First-principles data

Sc4PSb3 (Cmmm) | DFT-PBEsol | cell volume V 365.1 Å³ | number of formula units Z 2 | volume per atom 22.82 Å³
Sr4CrMoO8 (Cmmm) | DFT-r2SCAN | cell volume V 381.2 Å³ | number of atoms in the cell 28 | volume per atom 13.61 Å³
Sc₂InAlN₄ (#156) | DFT-r2SCAN | cell volume V 109.6 Å³ | number of formula units Z 1
tetragonal platinum(II) oxide | r²SCAN+rVV10 | cell volume V (Z = 2) 50.96 Å³